{"formula": "pyrochlore mercury pyroantimonate", "xc": "r2SCAN", "strongest infrared line [cm-1]": 687, "strongest infrared line's intensity [km/mol]": 2947, "total infrared intensity [km/mol]": 8215, "highest polar longitudinal frequency [cm-1]": 755}
{"formula": "AgNO3", "sg": "R3c", "xc": "r2SCAN", "strongest infrared line [cm-1]": 1316, "strongest infrared line's intensity [km/mol]": 2399, "total infrared intensity [km/mol]": 2786, "highest polar longitudinal frequency [cm-1]": 1420}
{"formula": "GaMoO4", "sg": "I4_1md, tetragonal", "xc": "r2SCAN+U and HSE06", "strongest infrared line [cm-1]": 566, "strongest infrared line's intensity [km/mol]": 1840, "total infrared intensity [km/mol]": 7777, "highest polar longitudinal frequency [cm-1]": 811}
{"formula": "Ba2La(CO3)3F", "sg": "P2_1/m, monoclinic", "xc": "r2SCAN", "strongest infrared line [cm-1]": 1424, "strongest infrared line's intensity [km/mol]": 3317, "total infrared intensity [km/mol]": 11494, "highest polar longitudinal frequency [cm-1]": 1552}